r2SCAN+U gives Cu8Fe2O5(PO4)4 [C2/m] a cell volume V of 832.3 Å³ and a number of formula units Z of 2.
PET-OMAD-S (machine-learned potential) gives VSi [P213] a cell volume (Z = 4) of 103.6 Å³ and a volume per atom of 12.95 Å³.